First-principles data

At the r2SCAN level, AgCu3 [P4/nmm, No. 129] shows a unit-cell volume of 103.4 Å³ and a number of atoms in the cell of 8.
According to LDA, InBN2 [P-6m2, No. 187] has a unit-cell volume of 57.88 Å³ and a number of formula units Z of 1.